First-principles data

[rVV10] Zn2In2S5 (space group R3m, #160), nanosheet, 2-layer stack: cleaving energy = 0.79 J/m^2
[PBEsol] CdB2SiO6 (space group R-3, #148), fixed CdB2GeO6 cell (remark: without LO-TO splitting): highest optical phonon frequency at Γ = 1189 1/cm
[WC] PtAu3 (space group P4/mmm, #123): electronic density of states near the Fermi level (within about 0.4 eV) = 0.464 states/eV per atom
[r2SCAN+rVV10] Ag3Br2Cl2 (space group P-1, #2): density of states at the Fermi level = 0.28 per eV per atom
[r2SCAN] tetragonal KBH4: Pugh's ratio B/G = 1.65, longitudinal acoustic velocity = 4.90 km/s, shear sound velocity = 2.84 km/s, v_m = 3.15 km/s, Debye temperature T_D = 410 K, κ_min = 1.1 W/m-K
[r2SCAN+rVV10] K2Na4BiSb (space group P-6m2, #187): E_form = -0.46 eV per atom
[HSE06] HAs2PO6 (space group P21/c): calculated VBM–CBM gap = 5.44 eV
[r2SCAN] SrSc2Si3O10 (space group P21/m, #11): strontium phonon band centre = 127 1/cm, scandium phonon band centre = 286 1/cm, silicon phonon band centre = 590 1/cm, oxygen phonon band centre = 499 1/cm
[HSE06] La2Au2Sn (space group P4/mbm, #127): calculated VBM–CBM gap = 0.00 eV
[PBEsol] BeZnS2 (space group I-42d): electron effective mass = 0.39 m_e
[r2SCAN] La2U2S9 (space group Pmma, #51): bandgap calculated with spin–orbit coupling (SOC) = 0.00 eV
[r2SCAN] Ti3Ir4Al (space group Pmma, #51): maximum ρλ over the transport axes = 29.9 ×10⁻¹⁶ Ω m²
[r2SCAN] AgCuAl2S4 (space group I-42m, #121), neutral Cu vacancy, Cu-rich limit: formation energy without structural relaxation = 0.89 eV
[r2SCAN] CsK2CoO2 (space group I4/mmm, #139), Ba replacing Cs, 1-in-5 replacement: substitution energy E_sub = 0.60 eV
[r2SCAN+rVV10] RbF·2H2O (space group Pmc21): E above hull = 3 meV per atom, cohesive energy per atom = 3.64 eV per atom, mass density = 2.36 g cm⁻³
[r2SCAN] TiFeAl5 (space group P4/mmm): absorptive part of the interband relative permittivity at 0.5 eV = 40, absorptive part of the interband relative permittivity at 0.75 eV = 26, absorptive part of the interband relative permittivity at 1 eV = 23, absorptive part of the interband relative permittivity at 1.25 eV = 28, absorptive part of the interband relative permittivity at 1.5 eV = 27, absorptive part of the interband relative permittivity at 2 eV = 18
[r2SCAN+rVV10] Ca2PbCl6 (space group P-31m, #162): basal-plane hole effective mass = 0.84 m_e, m_h* along c = 0.90 m_e
[r2SCAN] TlPt(PO4)2 (space group R-3, #148): saturation magnetic polarisation J_s = 0.072 T, spin polarization of the density of states at the Fermi level = -58 %
[r2SCAN] RhPd3B2 (space group Pm): zz component of the Rh electric-field-gradient tensor in its principal axis system = 1.44 ×10²¹ V/m², electric field gradient asymmetry η at the rhodium nucleus = 0.42
[r2SCAN+rVV10] Ba5Hf4S13 (space group I4/mmm, #139): E above hull = 14 meV per atom, cohesive energy per atom = 5.72 eV per atom, mass density = 5.39 g cm⁻³, formation energy E_f calculated with spin–orbit coupling (SOC) = -2.179 eV per atom
[r2SCAN shifted to the HSE06 gap] Li2CaNpS4 (space group I-4m2, #119): n_∞ = 2.34, electronic contribution to the dielectric constant = 5.49, optical constant n at 589 nm = 2.53, long-wavelength refractive-index anisotropy = 0.059, Δn at 589 nm = 0.072, E_onset (direct absorption, α = 1/μm) = 2.41 eV
[r2SCAN] interstitial H at the TiN(001)/In0.5Ga0.5As(001) interface, 1.44×10¹⁴/cm² (remark: the contact is strongly strained; an idealized interface; this method failed its lab check on Si and Ge): energy of an interstitial in In0.5Ga0.5As away from the interface, relative to the main interface site = 1.65 eV, ΔE (interface interstitial minus main interface site) = 0.00 eV, energy of an interstitial in TiN away from the interface, relative to the main interface site = 2.51 eV
[PBEsol] Sr2Pd (space group Fm-3m): bulk modulus K = 30 GPa
[r2SCAN+rVV10] amorphous In16Ge19As5Se60 (remark: a learned potential made the glass): average Born effective charge of As = 1.52 e, average Born effective charge of Ge = 2.36 e, average Born effective charge of In = 3.09 e, average Born effective charge of Se = -1.69 e